Y8PtIn3 in No. 186 by r2SCAN -> states at Fermi level with spin-orbit coupling 0.49 per eV per atom
Y2CoNiO6 in No. 148, point defect Co_Y (q = 0), 40-site supercell, all Δμ = 0 relative to the elemental phases by r2SCAN -> formation energy 7.92 eV
YGaTeO6 in No. 163 by r2SCAN -> field gradient Vzz (Te) 2.26 ×10²¹ V/m², field gradient's asymmetry (Te) 0.00, field gradient Vzz (O) 9.83 ×10²¹ V/m², field gradient's asymmetry (O) 0.77, quadrupole coupling size (O) 6.09 MHz, highest NQR line (O) 1.67 MHz
In2Al3As3P2 in No. 160, under biaxial strain of +1% in the (0001) plane, other dimensions fixed by GFN1-xTB (tight binding) -> energy relative to the unstrained cell 2.141 meV/atom, mean in-plane stress, positive in tension 1.464 GPa
zinc-blende BeSe in No. 216 by r²SCAN+rVV10 -> lattice thermal conductivity in its best direction at 300 K by the Boltzmann equation in r2SCAN 105.47 W/(m K)
Ba2Mg3H10 in C2/m by r2SCAN -> volume 12.7 Å³/atom
TiNbMnRu in No. 99 by HSE06 -> density of states within about 0.4 eV of the Fermi level 0.225 states/eV per atom
TaAg8 in No. 139, at a pressure of 8 GPa by PBEsol -> density of states within about 0.2 eV of the Fermi level 0.381 states/eV per atom
Zr2NiZn in P4/mmm by r2SCAN -> nearest neighbours (Zr–Ni) 2.78 Å, nearest neighbours (Zr–Zn) 2.87 Å
TeSO4 in No. 15, at a pressure of 8 GPa by RS-DDH -> calculated smallest direct gap 4.506 eV
C6H8N6O4 in No. 2 by r²SCAN+rVV10 -> calculated band gap 3.42 eV
Sc3In5 in No. 65, point defect V_In (q = 0) (site 3 of 3), supercell of 32 atoms by LDA -> density of states within about 0.4 eV of the Fermi level 0.701 states/eV per atom